First-principles data

[r2SCAN] tetragonal Ga1 Mg1 Pt2 Sr1 (space group No. 119): permittivity at 633 nm (ε1) = -4.7, permittivity at 633 nm (ε2) = 12